Compound & Space group & Theory & Remark & Result \\
\hline
Sr5Ca3Si4 & Pm, #6 & HSE06 with spin–orbit coupling & - & undoped Seebeck coefficient at 600 K in the density-of-states scattering model -685 μV/K; undoped Seebeck coefficient at 900 K in the density-of-states scattering model -464 μV/K \\
Tl2PbZrS4 & C2/c, #15 & HSE06 with spin–orbit coupling & - & undoped Seebeck coefficient at 600 K in the density-of-states scattering model -166 μV/K; undoped Seebeck coefficient at 900 K in the density-of-states scattering model -128 μV/K \\
CdP2 & I4122 & r²SCAN with spin–orbit coupling & The undoped crystal's own electrons and holes change the coefficient by 10 μV/K or more up to 10¹⁸ per cm³ at 900 K, and the second set's often at heavier doping and lower temperature too. Those values hang on the gap, and on giving electrons and holes the same relaxation time. r2SCAN usually makes a gap too narrow. HSE06 gives these bands a gap of 1.36 eV & undoped Seebeck coefficient at 600 K in the density-of-states scattering model -593 μV/K; undoped Seebeck coefficient at 900 K in the density-of-states scattering model -421 μV/K \\
Pd3S & Cmcm, #63 & r²SCAN with spin–orbit coupling & The undoped crystal's own electrons and holes change the coefficient by 10 μV/K or more up to 10²¹ per cm³ at 300 K, up to 10²¹ at 600 K and up to 10²¹ at 900 K, and the second set's often at heavier doping and lower temperature too. Those values, of which some even have their sign reversed, hang on the overlap, and on giving electrons and holes the same relaxation time. r2SCAN can close a real gap. HSE06 gives these bands no gap & undoped Seebeck coefficient at 300 K in the density-of-states scattering model -10 μV/K; undoped Seebeck coefficient at 600 K in the density-of-states scattering model -7 μV/K; undoped Seebeck coefficient at 900 K in the density-of-states scattering model -10 μV/K \\
tetragonal PtS & - & HSE06 with spin–orbit coupling & - & undoped Seebeck coefficient at 900 K in the density-of-states scattering model -461 μV/K \\
Cu2CdSiTe2S2 & C2, #5 & r²SCAN with spin–orbit coupling & The undoped crystal's own electrons and holes change the coefficient by 10 μV/K or more up to 10¹⁸ per cm³ at 900 K, and the second set's often at heavier doping and lower temperature too. Those values hang on the gap, and on giving electrons and holes the same relaxation time. r2SCAN usually makes a gap too narrow. HSE06 gives these bands a gap of 1.55 eV & undoped Seebeck coefficient at 600 K in the density-of-states scattering model -777 μV/K; undoped Seebeck coefficient at 900 K in the density-of-states scattering model -518 μV/K \\
BaSr2As2 & P-3m1, #164 & r²SCAN with spin–orbit coupling & - & undoped Seebeck coefficient at 900 K in the density-of-states scattering model -928 μV/K \\
AgBiIn4S8 & R3m, #160 & HSE06 with spin–orbit coupling & - & undoped Seebeck coefficient at 600 K in the density-of-states scattering model -512 μV/K; undoped Seebeck coefficient at 900 K in the density-of-states scattering model -338 μV/K \\
CuIn4SbS8 & R3m, #160 & HSE06 with spin–orbit coupling & - & undoped Seebeck coefficient at 300 K in the density-of-states scattering model -548 μV/K; undoped Seebeck coefficient at 600 K in the density-of-states scattering model -271 μV/K; undoped Seebeck coefficient at 900 K in the density-of-states scattering model -189 μV/K \\
Cu2InAlS4 & I-42m, #121 & HSE06 with spin–orbit coupling & - & undoped Seebeck coefficient at 900 K in the density-of-states scattering model -968 μV/K \\
Hg2CdTe3 & Cc, #9 & HSE06 with spin–orbit coupling & - & undoped Seebeck coefficient at 300 K in the density-of-states scattering model -245 μV/K; undoped Seebeck coefficient at 600 K in the density-of-states scattering model -115 μV/K; undoped Seebeck coefficient at 900 K in the density-of-states scattering model -82 μV/K \\
Na6WP4 & P6_3mc, #186 & r²SCAN with spin–orbit coupling & The undoped crystal's own electrons and holes change the coefficient by 10 μV/K or more up to 10¹⁸ per cm³ at 900 K, and the second set's often at heavier doping and lower temperature too. Those values hang on the gap, and on giving electrons and holes the same relaxation time. r2SCAN usually makes a gap too narrow. HSE06 gives these bands a gap of 1.80 eV & undoped Seebeck coefficient at 900 K in the density-of-states scattering model -331 μV/K \\
CuPSe4 & C2/c, #15 & r²SCAN with spin–orbit coupling & The undoped crystal's own electrons and holes change the coefficient by 10 μV/K or more up to 10¹⁸ per cm³ at 600 K and up to 10²⁰ at 900 K, and the second set's often at heavier doping and lower temperature too. Those values, of which some even have their sign reversed, hang on the gap, and on giving electrons and holes the same relaxation time. r2SCAN usually makes a gap too narrow. HSE06 gives these bands a gap of 1.24 eV & undoped Seebeck coefficient at 600 K in the density-of-states scattering model -490 μV/K; undoped Seebeck coefficient at 900 K in the density-of-states scattering model -359 μV/K \\
MgZrN2 & I4_1/amd, #141 & r²SCAN with spin–orbit coupling & The undoped crystal's own electrons and holes change the coefficient by 10 μV/K or more up to 10¹⁸ per cm³ at 900 K, and the second set's often at heavier doping and lower temperature too. Those values hang on the gap, and on giving electrons and holes the same relaxation time. r2SCAN usually makes a gap too narrow. HSE06 gives these bands a gap of 1.57 eV & undoped Seebeck coefficient at 600 K in the density-of-states scattering model -786 μV/K; undoped Seebeck coefficient at 900 K in the density-of-states scattering model -557 μV/K \\
Ca2Bi2O2Se3 & C2/m, #12 & r²SCAN with spin–orbit coupling & The undoped crystal's own electrons and holes change the coefficient by 10 μV/K or more up to 10¹⁸ per cm³ at 900 K, and the second set's often at heavier doping and lower temperature too. Those values hang on the gap, and on giving electrons and holes the same relaxation time. r2SCAN usually makes a gap too narrow. HSE06 gives these bands a gap of 0.97 eV & undoped Seebeck coefficient at 600 K in the density-of-states scattering model 593 μV/K; undoped Seebeck coefficient at 900 K in the density-of-states scattering model 413 μV/K \\
ThRh2 & P6_3/mmc, #194 & HSE06 with spin–orbit coupling & - & undoped Seebeck coefficient at 300 K in the density-of-states scattering model 51 μV/K; undoped Seebeck coefficient at 600 K in the density-of-states scattering model 80 μV/K; undoped Seebeck coefficient at 900 K in the density-of-states scattering model 78 μV/K \\
Ca5Mo2N7 & P-1, #2 & r²SCAN with spin–orbit coupling & The undoped crystal's own electrons and holes change the coefficient by 10 μV/K or more up to 10¹⁸ per cm³ at 900 K, and the second set's often at heavier doping and lower temperature too. Those values hang on the gap, and on giving electrons and holes the same relaxation time. r2SCAN usually makes a gap too narrow. HSE06 gives these bands a gap of 2.20 eV; The holes are so heavy that they may hop rather than move in bands, which the calculation assumes & undoped Seebeck coefficient at 900 K in the density-of-states scattering model -445 μV/K \\
YCuO3 & Pbcm, #57 & r²SCAN with spin–orbit coupling & The undoped crystal's own electrons and holes change the coefficient by 10 μV/K or more up to 10¹⁸ per cm³ at 900 K, and the second set's often at heavier doping and lower temperature too. Those values hang on the gap, and on giving electrons and holes the same relaxation time. r2SCAN usually makes a gap too narrow & undoped Seebeck coefficient at 900 K in the density-of-states scattering model 359 μV/K \\
HfTe5 & Cmcm, #63 & r²SCAN with spin–orbit coupling & The undoped crystal's own electrons and holes change the coefficient by 10 μV/K or more up to 10¹⁹ per cm³ at 300 K, up to 10²⁰ at 600 K and up to 10²⁰ at 900 K, and the second set's often at heavier doping and lower temperature too. Those values, of which some even have their sign reversed, hang on the gap, and on giving electrons and holes the same relaxation time. r2SCAN can close a real gap. HSE06 gives these bands a gap of 0.06 eV & undoped Seebeck coefficient at 300 K in the density-of-states scattering model 30 μV/K; undoped Seebeck coefficient at 600 K in the density-of-states scattering model 56 μV/K; undoped Seebeck coefficient at 900 K in the density-of-states scattering model 56 μV/K \\
Pt5InP & P4/mmm, #123 & r²SCAN with spin–orbit coupling & The undoped crystal's own electrons and holes change the coefficient by 10 μV/K or more up to 10²⁰ per cm³ at 300 K, up to 10²¹ at 600 K and up to 10²¹ at 900 K, and the second set's often at heavier doping and lower temperature too. Those values, of which some even have their sign reversed, hang on the overlap, and on giving electrons and holes the same relaxation time. r2SCAN can close a real gap. HSE06 gives these bands no gap & undoped Seebeck coefficient at 300 K in the density-of-states scattering model -7 μV/K; undoped Seebeck coefficient at 600 K in the density-of-states scattering model -2 μV/K; undoped Seebeck coefficient at 900 K in the density-of-states scattering model -1 μV/K \\
romarchite (SnO) & - & r²SCAN with spin–orbit coupling & The undoped crystal's own electrons and holes change the coefficient by 10 μV/K or more up to 10²⁰ per cm³ at 300 K, up to 10²⁰ at 600 K and up to 10²⁰ at 900 K, and the second set's often at heavier doping and lower temperature too. Those values, of which some even have their sign reversed, hang on the gap, and on giving electrons and holes the same relaxation time. r2SCAN usually makes a gap too narrow. HSE06 gives these bands a gap of 0.27 eV & undoped Seebeck coefficient at 300 K in the density-of-states scattering model -153 μV/K; undoped Seebeck coefficient at 600 K in the density-of-states scattering model -128 μV/K; undoped Seebeck coefficient at 900 K in the density-of-states scattering model -115 μV/K \\
MgHg4Te5 & I-4m2, #119 & r²SCAN with spin–orbit coupling & The undoped crystal's own electrons and holes change the coefficient by 10 μV/K or more up to 10¹⁹ per cm³ at 300 K, up to 10¹⁹ at 600 K and up to 10²⁰ at 900 K, and the second set's often at heavier doping and lower temperature too. Those values, of which some even have their sign reversed, hang on the gap, and on giving electrons and holes the same relaxation time. r2SCAN can close a real gap. HSE06 gives these bands a gap of 0.22 eV & undoped Seebeck coefficient at 300 K in the density-of-states scattering model -54 μV/K; undoped Seebeck coefficient at 600 K in the density-of-states scattering model -40 μV/K; undoped Seebeck coefficient at 900 K in the density-of-states scattering model -35 μV/K \\
As2TeSe2 & C2/m, #12 & r²SCAN with spin–orbit coupling & The undoped crystal's own electrons and holes change the coefficient by 10 μV/K or more up to 10¹⁸ per cm³ at 600 K and up to 10¹⁹ at 900 K, and the second set's often at heavier doping and lower temperature too. Those values, of which some even have their sign reversed, hang on the gap, and on giving electrons and holes the same relaxation time. r2SCAN usually makes a gap too narrow. HSE06 gives these bands a gap of 0.91 eV & undoped Seebeck coefficient at 600 K in the density-of-states scattering model -535 μV/K; undoped Seebeck coefficient at 900 K in the density-of-states scattering model -379 μV/K \\
SnSiSe4 & P-42c & r²SCAN with spin–orbit coupling & The undoped crystal's own electrons and holes change the coefficient by 10 μV/K or more up to 10¹⁸ per cm³ at 600 K and up to 10¹⁹ at 900 K, and the second set's often at heavier doping and lower temperature too. Those values, of which some even have their sign reversed, hang on the gap, and on giving electrons and holes the same relaxation time. r2SCAN usually makes a gap too narrow. HSE06 gives these bands a gap of 1.22 eV & undoped Seebeck coefficient at 600 K in the density-of-states scattering model -536 μV/K; undoped Seebeck coefficient at 900 K in the density-of-states scattering model -341 μV/K \\
Sc2Rh5GeB2 & P4/mbm, #127 & r²SCAN with spin–orbit coupling & The undoped crystal's own electrons and holes change the coefficient by 10 μV/K or more up to 10²¹ per cm³ at 300 K, up to 10²¹ at 600 K and up to 10²¹ at 900 K, and the second set's often at heavier doping and lower temperature too. Those values, of which some even have their sign reversed, hang on the overlap, and on giving electrons and holes the same relaxation time. r2SCAN can close a real gap. HSE06 gives these bands no gap & undoped Seebeck coefficient at 300 K in the density-of-states scattering model -1 μV/K; undoped Seebeck coefficient at 600 K in the density-of-states scattering model -8 μV/K; undoped Seebeck coefficient at 900 K in the density-of-states scattering model -15 μV/K \\
CdZnSeS & R3m, #160 & r²SCAN with spin–orbit coupling & The undoped crystal's own electrons and holes change the coefficient by 10 μV/K or more up to 10¹⁸ per cm³ at 900 K, and the second set's often at heavier doping and lower temperature too. Those values hang on the gap, and on giving electrons and holes the same relaxation time. r2SCAN usually makes a gap too narrow. HSE06 gives these bands a gap of 1.49 eV & undoped Seebeck coefficient at 600 K in the density-of-states scattering model -839 μV/K; undoped Seebeck coefficient at 900 K in the density-of-states scattering model -566 μV/K \\
LiSmGe & P-62m & HSE06 & - & undoped Seebeck coefficient at 300 K in the density-of-states scattering model -67 μV/K; undoped Seebeck coefficient at 600 K in the density-of-states scattering model -52 μV/K; undoped Seebeck coefficient at 900 K in the density-of-states scattering model -44 μV/K \\
InAlP2 & P-4m2 & r²SCAN with spin–orbit coupling & - & undoped Seebeck coefficient at 900 K in the density-of-states scattering model -373 μV/K \\
Sb2Te2Se & R3m, #160 & HSE06 with spin–orbit coupling & - & undoped Seebeck coefficient at 600 K in the density-of-states scattering model -139 μV/K; undoped Seebeck coefficient at 900 K in the density-of-states scattering model -106 μV/K \\
AlB2-type MgB2 & P6/mmm & HSE06 with spin–orbit coupling & - & undoped Seebeck coefficient at 300 K in the density-of-states scattering model 1 μV/K; undoped Seebeck coefficient at 600 K in the density-of-states scattering model 3 μV/K; undoped Seebeck coefficient at 900 K in the density-of-states scattering model 2 μV/K \\
Tl2CdSnTe4 & I-42m & HSE06 with spin–orbit coupling & - & undoped Seebeck coefficient at 600 K in the density-of-states scattering model 151 μV/K; undoped Seebeck coefficient at 900 K in the density-of-states scattering model 136 μV/K \\
ZnTa2N4 & Fd-3m, #227 & r²SCAN with spin–orbit coupling & The undoped crystal's own electrons and holes change the coefficient by 10 μV/K or more up to 10¹⁸ per cm³ at 600 K and up to 10¹⁹ at 900 K, and the second set's often at heavier doping and lower temperature too. Those values, of which some even have their sign reversed, hang on the gap, and on giving electrons and holes the same relaxation time. r2SCAN usually makes a gap too narrow. HSE06 gives these bands a gap of 1.10 eV & undoped Seebeck coefficient at 300 K in the density-of-states scattering model -737 μV/K; undoped Seebeck coefficient at 600 K in the density-of-states scattering model -451 μV/K; undoped Seebeck coefficient at 900 K in the density-of-states scattering model -329 μV/K \\